Calculated properties

When tetragonal TaNi4Be(113) surface (P4/nmm, no. 129) is calculated with RPBE, the RPBE ΔE_ads(*H) is -0.58 eV, the RPBE ΔE_ads(*N) is -0.68 eV and the ΔE_H* − ΔE_N* (RPBE) is 0.10 eV.
We ran RPBE on Ta2GaC MAX phase (remark: −0.98 eV on another face) and found that its RPBE ΔE_ads(*H) is -0.098 eV.
We ran RPBE on rhombohedral Fe2Co2NiAl5(10-110) surface (R-3m, no. 166) (slab: large) and found that its RPBE ΔE_ads(*H) is -0.63 eV, its RPBE ΔE_ads(*N) is -0.69 eV and its ΔE_H* − ΔE_N* (RPBE) is 0.06 eV.
When orthorhombic Mg2ZrIr3(010) surface (Cmmm, no. 65) is calculated with RPBE, the RPBE ΔE_ads(*H) is -0.80 eV.